crystal  space group  functional  result
GeSe2  No. 20  r²SCAN  volume of the conventional unit cell 739.5 Å³; number of formula units Z 8
HfTi2N3  P21/m  PBE+SOC  volume of the conventional unit cell 124.5 Å³; number of atoms in the cell 12
SrGeF6  No. 225  HSE  volume of the conventional unit cell 598.3 Å³; number of atoms in the cell 32
ZnMg3F8  No. 71  SevenNet-l3i5+D3(BJ) (machine-learned potential)  volume of the conventional unit cell 270.9 Å³; number of atoms in the cell 24; volume per atom 11.29 Å³
GaTlCs6Sb4  No. 23  r²SCAN  volume of the conventional unit cell (Z = 2) 1140 Å³
Sn3Si5  Amm2  LDA  volume of the conventional unit cell 384.7 Å³; number of formula units Z 2; volume per atom 24.04 Å³
TiHfPb2O6  No. 123  MACE-MPA-0 (machine-learned potential)  volume of the conventional unit cell 135.1 Å³; number of formula units Z 1; volume per atom 13.51 Å³
Bi2Ca2Sr  No. 164  GGA-PBEsol  volume of the conventional unit cell (Z = 1) 184.1 Å³
PdRb2P2  No. 63  rev-vdW-DF2  volume of the conventional unit cell (20 atoms) 572.7 Å³; volume per atom 28.64 Å³
AgPd2SrBa  No. 5  PET-OMAD-S (machine-learned potential)  volume of the conventional unit cell 245.7 Å³; number of formula units Z 2
Cd3Se2Te  I-4m2  r2SCAN+D4  volume of the conventional unit cell 366.2 Å³; number of atoms in the cell 12
rock-salt TiC  No. 225  r²SCAN  volume of the conventional unit cell 81.33 Å³; number of formula units Z 4